## monoclinic Ta$_{2}$PdSe$_{6}$ in C2/m, monoclinic
PBE+D3(BJ) results
cell volume V (18 atoms): 384.5 Å³
volume per atom: 21.36 Å³

## wurtzite Si$_{0.5}$Ge$_{0.5}$ in P6$_{3}$mc, hexagonal
GFN1-xTB (tight binding) results
unit cell volume (4 atoms): 92.63 Å³

## monoclinic Ag$_{2}$CdGeS$_{3}$Te in Pm, monoclinic
DFT-r2SCAN results
unit cell volume (16 atoms): 401.7 Å³

## orthorhombic iron monoxide in Ama2, orthorhombic
r2SCAN+U results
unit cell volume: 189.4 Å³
number of formula units Z: 8